Computed values

According to PBEsol+DMFT, TiAg2Al (110) (P4/mmm, No. 123) (6.3 Å slab) has a Sommerfeld parameter γ of 25.288 mJ/(mol K²).
At the PBEsol+DMFT level, Zr5Nb3 (P4/mmm, No. 123) shows a Sommerfeld parameter γ of 38.152 mJ/(mol K²).
At the PBEsol+DMFT level, ZnRuGa (Pmmm, No. 47) shows a Sommerfeld parameter γ of 3.837 mJ/(mol K²).
According to PBEsol+DMFT, Co2Pt2Ni3 (11-20) (R3m, No. 160) (3.9 Å slab) has a Sommerfeld parameter γ of 259.42 mJ/(mol K²).
According to PBEsol+DMFT, Pt3Ni2Au (P4/mmm, No. 123) (at 2.5 gigapascals) has a Sommerfeld parameter γ of 38.928 mJ/(mol K²).
According to PBEsol+DMFT, VRh (P4/mmm, No. 123) has a Sommerfeld parameter γ of 7.000 mJ/(mol K²).
According to PBEsol+DMFT, ZrMo2C (Cmmm) has a Sommerfeld parameter γ of 8.848 mJ/(mol K²).
According to PBEsol+DMFT, HfRhPtAl (I-4m2, No. 119) has a Sommerfeld parameter γ of 1.504 mJ/(mol K²).
According to PBEsol+DMFT, SrCo2In2 (I4/mmm, No. 139) has a Sommerfeld parameter γ of 12.655 mJ/(mol K²).
According to PBEsol+DMFT, Fe3GaAl2 (110) (P4/mmm, No. 123) (8.1 Å slab) has a Sommerfeld parameter γ of 92.34 mJ/(mol K²).
At the PBEsol+DMFT level, Mo6Co (R-3m, No. 166) (at 1.5 gigapascals) shows a Sommerfeld parameter γ of 58.065 mJ/(mol K²).
According to PBEsol+DMFT, W6NiGa (Pm-3, No. 200) (biaxially strained by +1.2% in the (110) plane) has a Sommerfeld parameter γ of 12.040 mJ/(mol K²).
According to PBEsol+DMFT, Ta3NbFe4Co4Ga4 (P-43m) has a Sommerfeld parameter γ of 95.04 mJ/(mol K²).
According to PBEsol+DMFT, NiIn4Ag (P4/mmm, No. 123) has a Sommerfeld parameter γ of 5.760 mJ/(mol K²).
At the PBEsol+DMFT level, NdCuCoP2 (I-4m2, No. 119) shows a Sommerfeld parameter γ of 5.355 mJ/(mol K²).
At the PBEsol+DMFT level, dicobalt boride (Co2B) (I4/mcm, No. 140) (uniaxial strain ε = +0.5% along [110]) shows a Sommerfeld parameter γ of 32.25 mJ/(mol K²). Experiment gives unstrained Co2B (I4/mcm) a Sommerfeld coefficient of 13.401 mJ/(mol K²).
According to PBEsol+DMFT, RhNi3 (I4/mmm, No. 139) has a Sommerfeld parameter γ of 40.56 mJ/(mol K²).
At the PBEsol+DMFT level, CoNi2 (I4/mmm, No. 139) shows a Sommerfeld parameter γ of 72.72 mJ/(mol K²).
According to PBEsol+DMFT, CV2 (P-3m1, No. 164) has a Sommerfeld parameter γ of 3.117 mJ/(mol K²). In the lab, VC0.5 (alloy, orthorhombic, Pbcn) shows a Sommerfeld coefficient of 2.27 mJ/(mol K²).
According to PBEsol+DMFT, SrCa2Cr3Ni3P6 (F222) has a Sommerfeld parameter γ of 29.78 mJ/(mol K²).
According to PBEsol+DMFT, L10 VIr (P4/mmm, No. 123) has a Sommerfeld parameter γ of 6.678 mJ/(mol K²).
At the PBEsol+DMFT level, YVB4 (P6/mmm) shows a Sommerfeld parameter γ of 3.444 mJ/(mol K²).
According to PBEsol+DMFT, TiNbO4 (Pmma, No. 51) has a Sommerfeld parameter γ of 17.856 mJ/(mol K²).
At the PBEsol+DMFT level, Ta4Mo (R-3m, No. 166) shows a Sommerfeld parameter γ of 12.145 mJ/(mol K²).